| Crystal | Space group | Method | Result |
|---|---|---|---|
| Cs2RhF4Cl2 | I4/mmm | r2SCAN+D3(BJ)-ATM | unit cell volume 405.6 Å³; number of atoms in the cell 18 |
| 211 MAX phase vanadium aluminium carbide | - | TM | unit cell volume 94.39 Å³; number of formula units Z 2 |